Calculated properties

Task: estimate the PET-OMAD-S+D3(BJ) (machine-learned potential) result for PdK$_{2}$C$_{2}$ [No. 164].
Answer: unit-cell volume (Z = 1) 111.2 Å³

Q: What does r2SCAN give for CoTi$_{5}$ [No. 65]?
A: The unit-cell volume (12 atoms) is 187.6 Å³.

Task: estimate the SCAN+rVV10 result for alpha-tin.
Answer: unit-cell volume 278.7 Å³, number of atoms in the cell 8 and volume per atom 34.84 Å³

Q: What does PBE give for BTO [No. 6]?
A: The unit-cell volume (5 atoms) is 67.04 Å³ and the volume per atom is 13.41 Å³.

Task: estimate the MS2 result for cadmium(II) oxide [No. 225].
Answer: unit-cell volume 103.7 Å³, number of formula units Z 4 and volume per atom 12.96 Å³

Q: What does SOGGA give for ZrCo$_{2}$Ge$_{2}$ [No. 69]?
A: The unit-cell volume (20 atoms) is 281.2 Å³.

Task: estimate the PBEsol result for Y2InN3 [I4/mmm].
Answer: unit-cell volume (Z = 2) 165.6 Å³

Q: What does PBEsol give for V$_{2}$UO$_{6}$ [No. 12]?
A: The unit-cell volume (Z = 2) is 209.1 Å³.

Q: What does r²SCAN+rVV10 give for BeK$_{2}$Te$_{2}$ [No. 72]?
A: The unit-cell volume (Z = 4) is 646.4 Å³ and the volume per atom is 32.32 Å³.

Task: estimate the r²SCAN+rVV10 result for ordered Hg$_{0.4}$Cd$_{0.4}$Zn$_{0.2}$Te [No. 5].
Answer: unit-cell volume 664.0 Å³ and number of atoms in the cell 20

Q: What does PBEsol give for BaYbFe4O7 [I-4]?
A: The unit-cell volume (26 atoms) is 346.3 Å³.

Q: What does r²SCAN+U give for Al2VO5 [Cmcm]?
A: The unit-cell volume is 321.3 Å³ and the number of formula units Z is 4.

Q: What does r²SCAN+rVV10 give for NiCr(CN2)2 [Pnnm]?
A: The unit-cell volume is 158.2 Å³ and the number of atoms in the cell is 16.

Q: What does PBEsol give for ScVH2 [Pmmm]?
A: The unit-cell volume is 40.13 Å³, the number of atoms in the cell is 4 and the volume per atom is 10.03 Å³.

Task: estimate the PBEsol result for Pd$_{3}$Zr [No. 221].
Answer: unit-cell volume 62.52 Å³ and number of atoms in the cell 4

Q: What does r²SCAN+U+rVV10 give for NaMnSi2O6 [C2/c]?
A: The unit-cell volume is 421.2 Å³ and the number of formula units Z is 4.